First-principles data

* Zn<sub>5</sub>CdS<sub>6</sub> [P-4m2]: r2SCAN meta-GGA volume per atom 20.4 A^3/atom
* InAgAuPd(100) surface [I-4m2], 4.2 Å thick: r2SCAN meta-GGA surface energy σ 1.01 J m-2
* BaFeRuAs2 [I-4m2]: r²SCAN + spin-orbit coupling Ru orbital moment for magnetization along [1 −1 0] 0.008 μB, Ru orbital moment for magnetization along [110] -0.006 μB
* Cd(BH4)2 [P42nm], electrons: HSE06 + spin-orbit coupling maximum PF/τ at 300 K with a Seebeck coefficient of at least 100 μV/K in magnitude 2.7 ×10¹⁰ W/(m K² s), maximum PF/τ at 600 K with a Seebeck coefficient of at least 100 μV/K in magnitude 11 ×10¹⁰ W/(m K² s)
* K<sub>2</sub>ZrN<sub>6</sub>H<sub>12</sub> [R-3c]: r2SCAN meta-GGA E above hull 0.0 meV atom⁻¹, atomisation energy per atom 3.60 eV atom⁻¹, volumetric mass density 2.21 g/cc
* pyrochlore Sn<sub>2</sub>Gd<sub>2</sub>O<sub>7</sub>: Boltzmann equation in r²SCAN fraction of the phonon thermal conductivity carried by interband tunneling at 300 K (r2SCAN BTE) 11.00 %, mode-averaged phonon linewidth normalized by frequency at 300 K with the r2SCAN meta-GGA 3.1 %
* Ru<sub>3</sub>BaO<sub>12</sub> [R3c]: r2SCAN meta-GGA saturation magnetic polarisation J<sub>s</sub> 0.066 T, spin polarization at the Fermi level 100 %
* Ba5Hg2Sb4O2 [C2/m]: r²SCAN+rVV10 electronic density of states at the Fermi level N(E<sub>F</sub>) 0.079 per eV per atom
* In<sub>2</sub>Ir<sub>2</sub>Ba [I4/mmm]: r2SCAN meta-GGA bulk elastic modulus 99 GPa
* Cu2GaSe3 [Imm2]: r2SCAN meta-GGA volume per atom 21.3 A^3/atom
* HgLaCsTe<sub>3</sub> [Cmcm]: r²SCAN + spin-orbit coupling r2SCAN band gap with spin-orbit coupling 1.26 eV
* NiCuGeS<sub>4</sub> [Imma]: r2SCAN meta-GGA orbital-resolved DOS at E<sub>F</sub> for Cu 3d (eV⁻¹ per Cu atom) 0.19, orbital-resolved DOS at E<sub>F</sub> for Ni 3d (eV⁻¹ per Ni atom) 0.39, orbital-resolved DOS at E<sub>F</sub> for Ge 4s (eV⁻¹ per Ge atom) 0.010, orbital-resolved DOS at E<sub>F</sub> for Ge 4p (eV⁻¹ per Ge atom) 0.017, orbital-resolved DOS at E<sub>F</sub> for S 3p (eV⁻¹ per S atom) 0.29
* Ag2CdO4 [I41/amd]: r2SCAN meta-GGA first moment of the normalized silver partial phonon density of states 194 1/cm, first moment of the normalized cadmium partial phonon density of states 114 1/cm, first moment of the normalized oxygen partial phonon density of states 418 1/cm
* Ni<sub>3</sub>Mo [P6<sub>3</sub>/mmc]: WC DOS near E<sub>F</sub> (about ±0.2 eV) 1.038 states/eV per atom
* La6InSn2 [P-62m]: r²SCAN+SOC volume per atom 33.9 A^3/atom
* glassy tantalum titanium oxide (Ta<sub>0.57</sub>Ti<sub>0.43</sub>O<sub>2.285</sub>): r²SCAN+rVV10 (remark: a learned potential made the glass) Cahill minimum lattice thermal conductivity at 300 K 0.87 W/m·K, high-temperature limit of the Cahill-Pohl minimum thermal conductivity 0.95 W/m·K, v<sub>L</sub> 4.56 km s⁻¹, transverse sound velocity v<sub>t</sub> 2.41 km s⁻¹